First-principles data

| compound | symmetry | functional | result |
|---|---|---|---|
| Hf4Zr3In | Immm | r²SCAN | worst-axis resistivity scaling figure of merit ρ0 × λ 25.5 ×10⁻¹⁶ Ω m² |
| Ba2MgPd4Ga3 | P-4m2 | r²SCAN | worst-axis resistivity scaling figure of merit ρ0 × λ 22.4 ×10⁻¹⁶ Ω m² |
| CaYAu4Zn2 | #123 | r²SCAN | worst-axis resistivity scaling figure of merit ρ0 × λ 11.7 ×10⁻¹⁶ Ω m² |
| Ca2RhGa3 | #166 | r²SCAN | worst-axis resistivity scaling figure of merit ρ0 × λ 15.5 ×10⁻¹⁶ Ω m² |
| BaMg7Ag5 | #44 | r²SCAN | worst-axis resistivity scaling figure of merit ρ0 × λ 17.5 ×10⁻¹⁶ Ω m² |
| MoMn8Ru3 | #156 | r²SCAN | worst-axis resistivity scaling figure of merit ρ0 × λ 53.2 ×10⁻¹⁶ Ω m² |
| MgPtP | Pmc21 | r²SCAN | worst-axis resistivity scaling figure of merit ρ0 × λ 81.2 ×10⁻¹⁶ Ω m² |
| Sc3AgN | #140 | r²SCAN | worst-axis resistivity scaling figure of merit ρ0 × λ 21.9 ×10⁻¹⁶ Ω m² |
| BaPd2As2 | #139 | r²SCAN | worst-axis resistivity scaling figure of merit ρ0 × λ 48.8 ×10⁻¹⁶ Ω m² |
| CaReN2 | #123 | r²SCAN | worst-axis resistivity scaling figure of merit ρ0 × λ 21.4 ×10⁻¹⁶ Ω m² |
| Zr2CP | #194 | r²SCAN | worst-axis resistivity scaling figure of merit ρ0 × λ 61.7 ×10⁻¹⁶ Ω m² |
| Ca5Zn2Ga | I4/mcm | r²SCAN | worst-axis resistivity scaling figure of merit ρ0 × λ 43.2 ×10⁻¹⁶ Ω m²; current spin polarisation P 20 % |